First-principles data

PET-OMAD-S+D3(BJ) (machine-learned potential) predicts that tetragonal LuTaO$_4$ (lutetium tantalum oxide) in P$\bar{4}$m2 has a unit cell volume (6 atoms) of 64.95 Å³ and a volume per atom of 10.82 Å³. DFT (r2SCAN) predicts that L12 LaSn$_3$ has a unit cell volume of 110.1 Å³, a number of atoms in the cell of 4 and a volume per atom of 27.53 Å³. DFT (PBEsol) gives tetragonal YVS$_4$ (yttrium vanadium sulfide) in I4$_1$/a a unit cell volume (24 atoms) of 502.2 Å³. HSEsol gives monoclinic LiLa$_2$NbO$_6$ (lithium lanthanum niobium oxide) in P2$_1$/c a unit cell volume (Z = 2) of 250.4 Å³. DFT (r2SCAN) gives SO2 in Aea2 a unit cell volume (12 atoms) of 220.6 Å³. MACE-MPA-0 (machine-learned potential) predicts that trigonal SnSi$_5$ (tin silicide) in P3m1 has a unit cell volume (Z = 1) of 137.0 Å³. DFT (PBEsol) gives Ba2WGaO6 in Fm-3m a unit cell volume of 510.1 Å³ and a number of formula units Z of 4. DFT (LDA) gives rhombohedral YInO$_3$ (yttrium indium oxide) in R3c a unit cell volume (hexagonal axes, 30 atoms) of 395.7 Å³.